Calculated properties

Compound, Symmetry, Method, Resistivity at 600 K by DMFT [μΩ cm]
Fe3Al2B2, #65, "r2SCAN+DMFT at 600 K with a fixed double counting, paramagnetic, with an assumed rate for phonons", 104